Computed values

At the r2SCAN meta-GGA level, MnSnSr (#129) shows an E(VB) − E(VB−1) in the spin channel of the valence-band maximum of 0.00 eV.
At the r2SCAN meta-GGA level, AgZrGe2O7 (C2) shows an E(VB) − E(VB−1) in the spin channel of the valence-band maximum of 0.30 eV.
According to r²SCAN+rVV10, At6TiV (#162) has an E(VB) − E(VB−1) in the spin channel of the valence-band maximum of 0.00 eV.
According to r²SCAN+rVV10, Ba4Cd3Gd2S10 (#36) has an E(VB) − E(VB−1) in the spin channel of the valence-band maximum of 0.00 eV.
At the r2SCAN meta-GGA level, Bi2IrLiO6 (#14) shows an E(VB) − E(VB−1) in the spin channel of the valence-band maximum of 0.00 eV.
At the r²SCAN+U level, Ba3O8Ti2V (#164) shows an E(VB) − E(VB−1) in the spin channel of the valence-band maximum of 0.05 eV.
According to r²SCAN+U, BaGeMoO5 (#15) has an E(VB) − E(VB−1) in the spin channel of the valence-band maximum of 0.00 eV.
According to r²SCAN+rVV10, Tl3Pu3HfS8 (R-3m) has an E(VB) − E(VB−1) in the spin channel of the valence-band maximum of 0.00 eV.
According to r²SCAN+rVV10, C14H8Mn2N12W (P-1) has an E(VB) − E(VB−1) in the spin channel of the valence-band maximum of 0.02 eV.
At the r²SCAN+rVV10 level, Rb2NbI5Cl (I4mm) shows an E(VB) − E(VB−1) in the spin channel of the valence-band maximum of 0.44 eV.
At the r²SCAN+U level, CdCrGaO4 (#74) shows an E(VB) − E(VB−1) in the spin channel of the valence-band maximum of 0.00 eV.
At the r2SCAN meta-GGA level, CrN5SrU2 (#71) shows an E(VB) − E(VB−1) in the spin channel of the valence-band maximum of 0.19 eV.